Calculated properties

formula  symmetry  system  method  result
ZrNiAs  P-6m2  -  r²SCAN  nearest-neighbour Ni–As distance 2.25 Å; nearest-neighbour Zr–Ni distance 2.90 Å
BaSrCo2O6  P-6m2, No. 187  -  r²SCAN  cell volume per atom 12 A^3/atom
Pd2AuMg  P42/mmc, No. 131  +1.5% uniaxial strain along [110], other dimensions held  r²SCAN  mean NN distance 2.726 Å; shortest Pd–neighbor distance in the first coordination shell 2.689 Å; longest Pd bond length in the first coordination shell 3.363 Å
MoAg2  Cmcm  -  PET-OMat-S (machine-learned potential)  E_f 0.5 eV per atom
Nb2Mn3Fe  P63/mmc, No. 194  -  r²SCAN  magnitude of e²qQ/h at the Mn site 15.7 MHz; highest NQR transition frequency for Mn 4.36 MHz; electric field gradient (EFG) V_zz at iron nuclei -4.44 ×10²¹ V/m²; Fe quadrupolar asymmetry parameter η_Q 0.10
BaMgAu4Zn2  R-3m  -  r²SCAN  Zn quadrupolar asymmetry parameter η_Q 0.00; magnitude of e²qQ/h at the Zn site 14.6 MHz; highest NQR transition frequency for Zn 4.39 MHz
Cu3O2(BO3)  P21/c  -  r²SCAN  E_f -1.2 eV per atom
Ir4CuAl5  P4/mmm, No. 123  -  r²SCAN  real part ε_1 of the complex permittivity for 633 nm light -2.7; absorptive part ε_2 of the complex permittivity for 633 nm light 18
Mn3FeB2C2  Pm, No. 6  -  r²SCAN  mean B–neighbor distance (2 nearest neighbors) 1.634 Å; mean C–neighbor distance (2 nearest neighbors) 1.634 Å
Sc4InC2Bi  P-6m2  -  r²SCAN  Sc 3d PDOS at E_F (states/eV/Sc atom) 0.54; In 5s PDOS at E_F (states/eV/In atom) 0.057; In 5p PDOS at E_F (states/eV/In atom) 0.32; C 2p PDOS at E_F (states/eV/C atom) 0.019; Bi 6s PDOS at E_F (states/eV/Bi atom) 0.014; Bi 6p PDOS at E_F (states/eV/Bi atom) 0.28
VW  Imma  -  r²SCAN  computed E_gap with SO coupling 0.00 eV
Sr4Nb5O15  C2/m, No. 12  -  r²SCAN  shear modulus 103 GPa; elastic modulus 262 GPa; Poisson's ratio 0.28; theoretical density 5.45 g/cm3; incompressibility K 196 GPa; universal anisotropy index A^U 0.48
FeH2P3O10  P21/c, No. 14  -  r2SCAN+U  energy separation to the next valence band of the same spin 0.00 eV
Cd4Te3Se  P-43m, No. 215  Te_{Cd}  r2SCAN+rVV10 with HSE06 band edges  ZPL (e⁻ capture at q = +1) 1.05 eV; structural relaxation energy after a defect of charge +1 captures an electron 0.53 eV; mean phonon energy ħω for electron capture at q = +1 12 meV; lower limit of the Huang-Rhys parameter for electron capture at q = +1 42.8; classical electron capture barrier for charge state +1 0.13 eV; PL band maximum ħω_max for radiative capture of a CBM electron in charge state +1 0.52 eV
theta-aluminium oxide  -  V_{O}–V_{Al}  HSE  association energy (neutral pair from neutral constituents, positive if bound) 7.29 eV
NdPS  Pnma, No. 62  -  r2SCAN shifted to the HSE06 gap  refractive index n_a at 589 nm 3.47; n (E ∥ b, λ = 589 nm) 3.63; refractive index along the c axis at 589 nm 3.13